Calculated properties

| compound | space group | case | functional | remark | result |
|---|---|---|---|---|---|
| ZrV4Ru5 | P4/mmm | (110) surface, 4.2 Å film | optB88-vdW | - | calculated bandgap 0.0 eV |
| tetragonal CaSc2In3 | No. 123 | - | r2SCAN+SOC | - | N(E) within ~0.2 eV of EF 0.680 states/eV per atom |
| ordered GeSe0.5Te0.5 | - | atomically thin sheet, -0.75% biaxial strain in its plane | WC | - | calculated bandgap 0.5 eV |
| Sr3LaCr2Mo2O12 | Pm | - | hybrid DFT (HSE06) | - | high-frequency dielectric constant 6.14; refr. index 2.48; optical birefringence 0.090; sub-bandgap reflectance 0.181; high-frequency polarizability α∞ 36.7 Å³ per formula unit |
| trigonal CsKPbF6 | No. 149 | - | DFT (r2SCAN) | - | ΔE(VB1–VB2) 0.00 eV |
| CsBe2F5 | P4132 | - | DFT (r2SCAN) | - | compression modulus 25 GPa |
| Mg2GaPN4 | Pc | temperature: 300 | derived from AMSET without the carriers' screening of phonons (r2SCAN's bands fitted to HSE06's, with spin-orbit coupling), and from the phonons' Boltzmann equation (r2SCAN) | - | maximum n-type thermoelectric figure of merit at 600 K (κL scaled from 300 K) 0.0083 |
| trigonal Hf9Al8B12 | No. 164 | - | DFT (r2SCAN) | - | net magnetization 0.0 μB/atom |
| hexagonal La3Rh2In3 | No. 189 | - | DFT (PBEsol) | - | compression modulus 75 GPa |
| Ag on GaSb(001) | - | - | DFT (r2SCAN) | - | interfacial energy 0.65 J m⁻² |
| monoclinic lanthanum indate (LaInO3) | No. 11 | - | DFT (r2SCAN) | - | mean vibrational wavenumber of the La sublattice 133 cm-1; mean vibrational wavenumber of the In sublattice 177 cm-1; mean vibrational wavenumber of the O sublattice 375 cm-1 |
| tetragonal K2BrClF2 | No. 107 | - | hybrid DFT (HSE06) | - | volume per atom 24 Å³/atom |
| orthorhombic CaTi2O5 | No. 59 | n-type conduction | HSE06+SOC | - | (PF/τ)_max (300 K) 9.5 ×10¹⁰ W/(m K² s); (PF/τ)_max (600 K) 20 ×10¹⁰ W/(m K² s); (PF/τ)_max (900 K) 29 ×10¹⁰ W/(m K² s) |
| Ca4Se3S | P4/mmm | at 300 K | r2SCAN+rVV10 | - | grain-interior phonon thermal conductivity parallel to a at 100 nm grain size 8.6 W m-1 K-1; κL ∥ b (within one 100 nm grain) 8.6 W m-1 K-1; c-axis lattice thermal conductivity of a single 100 nm grain 5.3 W m-1 K-1 |
| monoclinic Na2CdSi2S6 | No. 9 | - | r2SCAN shifted to the HSE06 gap | - | lowest photon energy with direct absorption coefficient α_dir ≥ 1 μm⁻¹ 4.21 eV; calculated onset energy in excess of the band gap Eg 0.11 eV; lowest photon energy with direct absorption coefficient α_dir ≥ 10 μm⁻¹ 4.64 eV; linear absorption coefficient (direct transitions, 589 nm) 0.00 per μm; ideal solar cell efficiency η (thickness L = 0.5 μm, direct absorption) 0.0 % |
| trigonal Ca2In2S5 | No. 164 | - | DFT (r2SCAN) | - | net magnetization 0.0 μB/atom |
| triclinic C34H28O16 | No. 2 | - | r2SCAN+rVV10 | - | convex hull distance ΔE_hull 240 meV per atom; cohesive energy (E_coh) 5.17 eV per atom; ρ 1.60 g/cc |
| zinc-blende indium(III) phosphide | No. 216 | In vacancy defect adjacent to O substituting for P | hybrid DFT (HSE06) | O_P–v_In(+2) can rearrange into a lower defect; O_P–v_In can rearrange into a lower defect; the host may rearrange around O_P–v_In(+2); v_In(0) can rearrange into a lower defect; the host may rearrange around v_In(0); v_In can rearrange into a lower defect | E_bind (energy cost of separating the pair) for EF at the VBM 1.30 eV |
| orthorhombic LaFe2C2 | No. 69 | - | MACE-MPA-0 (machine-learned potential) | - | volume per atom 12 Å³/atom |
| cubic HfCu2Zn | No. 225 | - | DFT (r2SCAN) | - | compression modulus 145 GPa |
| LaSc3Se6 | P21/m | - | DFT (r2SCAN) | - | net magnetization 0.0 μB/atom |
| triclinic Sc2Si4O11 | No. 2 | on the lattice of Al2Si4O11 | r2SCAN+D3(BJ) | - | calculated bandgap 4.7 eV |
| tetragonal Sr2AuCoSi2 | No. 115 | - | hybrid DFT (HSE06) | not the ground state | calculated bandgap 0.0 eV |
| monoclinic SnNS | No. 14 | n-type conduction | r2SCAN+SOC | - | (PF/τ)_max (300 K) 17 ×10¹⁰ W/(m K² s); (PF/τ)_max (900 K) 90 ×10¹⁰ W/(m K² s) |